Simulation summary

DFT (PBEsol) predicts that Ta2Sn2S6TeSe in Cm has a unit-cell volume of 582.9 Å³ and a number of atoms in the cell of 24.

DFT (r2SCAN) predicts that AgPtY in Cmcm, No. 63 has a unit cell volume (Z = 4) of 244.8 Å³.

DFT (PBEsol) gives LaInV2O8 in I-4m2 a unit cell volume (Z = 2) of 326.5 Å³.

DFT (r2SCAN) predicts that olivine-type Mg₂SiSe₄ has a unit-cell volume of 656.6 Å³, a number of formula units Z of 4 and a volume per atom of 23.45 Å³.

DFT (r2SCAN) gives FeMnNb in Imma, No. 74 a unit cell volume of 152.1 Å³ and a number of formula units Z of 4.

DFT (r2SCAN) predicts that GaAg₂SbS₄ in Pmn2₁, No. 31 has a cell volume of 370.6 Å³ and a number of atoms in the cell of 16.

DFT (r2SCAN) gives CuKF₄ in C2/m, No. 12 a unit cell volume of 690.2 Å³, a number of formula units Z of 8 and a volume per atom of 14.38 Å³.

MACE-MPA-0 (machine-learned potential) gives Ir₂Sb in Fm3̄m, No. 225 a cell volume V (Z = 4) of 220.0 Å³.